Simulation summary

## L12 CrPt₃
HSE03 results
density of states within about 0.4 eV of the Fermi energy: 0.958 states/eV per atom
spin polarisation in the vicinity of the Fermi level: 43.02 %
maximum local spin moment: 3.397 Bohr magnetons
lab value: ordered moment = 2.22 μB (for Cr, 300 K, ordered alloy)

## tetragonal Ca₄Ag₄Bi₃Sb (space group I4mm, no. 107)
LDA results
density of states within about 0.4 eV of the Fermi energy: 0.115 states/eV per atom

## rhombohedral Hf₂NbMo₃ (space group R3̄m, no. 166), neutral niobium antisite on the molybdenum site (Nb_Mo), 24-atom cell
r2SCAN results
density of states within about 0.4 eV of the Fermi energy: 0.752 states/eV per atom

## cubic RhNiZn₂ (space group Fm3̄m, no. 225), neutral rhodium vacancy (V_Rh), 32-atom cell
LAK results
density of states within about 0.4 eV of the Fermi energy: 0.348 states/eV per atom

## orthorhombic TiMoTe₄ (space group Pmmn, no. 59)
rVV10 results
density of states within about 0.4 eV of the Fermi energy: 0.767 states/eV per atom
shear modulus (VRH average): 18.54 GPa
Young's modulus E in the Hill approximation: 47.89 GPa
VRH Poisson's ratio: 0.292

## cubic SrPd₄In (space group F4̄3m, no. 216), neutral palladium antisite on the indium site (Pd_In), 24-atom cell
r2SCAN+rVV10 results
density of states within about 0.4 eV of the Fermi energy: 0.515 states/eV per atom

## trigonal Zr₃Se₂Te₄ (space group P3̄m1, no. 164)
HSE06+D3(BJ) results
density of states within about 0.4 eV of the Fermi energy: 0.202 states/eV per atom

## Sc3C2 (space group C2/m)
PBEsol results
density of states within about 0.4 eV of the Fermi energy: 0.469 states/eV per atom
maximum zone-centre phonon frequency ω_max of the modelled cell: 618.9 1/cm